CsTiO6Br (P312)
functional: DFT-LDA
bulk modulus: 64 GPa

In2Zn9Ba3 (Immm)
functional: r2SCAN meta-GGA
states at the Fermi level: 0.46 per eV per atom

C4H4ClCuN2S (P-1)
functional: r2SCAN+rVV10
energy above hull: 239 meV/atom
cohesive energy: 4.62 eV/atom
density: 2.30 g/cm³

Al3NbTi6 (P21/m)
functional: r2SCAN meta-GGA
calculated band gap: 0.00 eV

TbLiSe2 (R-3m), F incorporated on the Se sublattice, at the defect's most favorable μ limit
functional: r2SCAN with HSE06 band edges
remark: further charges may be stable
formation energy with Fermi level at valence band top (charge +1): -1.20 eV
formation energy with Fermi level at valence band top (charge 0): 1.09 eV

K2MnBr4Cl2 (I4/mmm)
functional: r2SCAN+U+rVV10
volume: 27.7 Å³ per atom

AlSrH4I (C2/m)
functional: r2SCAN meta-GGA
mean Bader basin volume (Sr): 19.6 Å³
mean Bader basin volume (Al): 6.0 Å³
mean Bader basin volume (H): 13.1 Å³
mean Bader basin volume (I): 49.3 Å³

MgFe4P4O16 (P-1)
functional: r2SCAN+U
electrons per atom (filled shells, Fe 3d): 5.9
band centre from the valence band top (filled shells, Fe 3d): -5.08 eV
electrons per atom (filled shells, P 3p): 1.0
band centre from the valence band top (filled shells, P 3p): -6.66 eV
electrons per atom (filled shells, O 2p): 5.1
band centre from the valence band top (filled shells, O 2p): -4.48 eV

GaNi4Y4 (C2/m)
functional: r2SCAN meta-GGA
mean Bader charge (Y): 1.49 e
mean Bader charge (Ni): -1.32 e
mean Bader charge (Ga): -0.67 e

barium tetragermanate-type BaSi4O9 (P321), neutral vacant Si site, 6g (0.15, 0.66, 0.41), silicon-rich growth
functional: r2SCAN meta-GGA
change of net moment: 0.0 μB

RbCoFeF6 (P-1)
functional: HSE06 hybrid DFT
calculated least direct gap: 2.67 eV

Co2CuO4 (P-1)
functional: r2SCAN+U
calculated band gap: 1.32 eV
lab value: Co2CuO4 (spinel, Fd-3m): optical gap = 1.38 eV (powder, direct transition, 32 nm crystallites, diffuse reflectance)